## Sr4Ca3Pd2 [C2/m, No. 12]
r²SCAN results
elastic stiffness constant C44: 7.1 GPa
elastic stiffness constant C55: 9.6 GPa
elastic stiffness constant C66: 16.4 GPa
elastic stiffness constant C15: 0.3 GPa
elastic stiffness constant C25: 0.9 GPa
elastic stiffness constant C35: 1.3 GPa

## Ti6AlSb2 [P-62m, No. 189]
r²SCAN results
elastic stiffness constant C11: 208 GPa
elastic stiffness constant C12: 89.1 GPa
elastic stiffness constant C13: 83.0 GPa
elastic stiffness constant C33: 138 GPa
elastic stiffness constant C44: 66.7 GPa

## Sc4Rh3Pd [P4/mmm]
r²SCAN results
elastic stiffness constant C11: 224 GPa
elastic stiffness constant C12: 86.3 GPa
elastic stiffness constant C13: 119 GPa
elastic stiffness constant C33: 182 GPa
elastic stiffness constant C44: 55.0 GPa
elastic stiffness constant C66: 49.9 GPa

## MnNi6Ga5 [Cmmm, No. 65]
r²SCAN results
elastic stiffness constant C44: 103 GPa
elastic stiffness constant C55: 105 GPa
elastic stiffness constant C66: 12.4 GPa

## ScZrCoRh [F-43m, No. 216]
r²SCAN results
elastic stiffness constant C11: 236 GPa
elastic stiffness constant C12: 93.5 GPa
elastic stiffness constant C44: 63.7 GPa

## BaIr6Al12 [R-3m, No. 166]
r²SCAN results
elastic stiffness constant C11: 200 GPa
elastic stiffness constant C12: 81.2 GPa
elastic stiffness constant C13: 83.1 GPa
elastic stiffness constant C33: 222 GPa
elastic stiffness constant C44: 67.3 GPa
elastic stiffness constant C14: -18.0 GPa

## Ni2SiAs [Pbca, No. 61]
r²SCAN results
elastic stiffness constant C11: 239 GPa
elastic stiffness constant C12: 130 GPa
elastic stiffness constant C13: 105 GPa
elastic stiffness constant C22: 208 GPa
elastic stiffness constant C23: 132 GPa
elastic stiffness constant C33: 232 GPa

## Ba2Au2Zn3 [C2/m, No. 12]
r²SCAN results
elastic stiffness constant C44: 28.1 GPa
elastic stiffness constant C55: 18.2 GPa
elastic stiffness constant C66: 14.0 GPa
elastic stiffness constant C15: -4.3 GPa
elastic stiffness constant C25: -0.1 GPa
elastic stiffness constant C35: 3.3 GPa